Computed values

According to r²SCAN+rVV10, glassy Si0.85Ge0.15O2 (remark: a learned potential made the glass) has a mass density ρm of 2.479 g/cm3, a Young's modulus of 63.405 GPa, an average number of nearest neighbors per cation of 4.025, an average bond length d_avg of 1.640 Å and a formation energy of -2.774 eV/atom.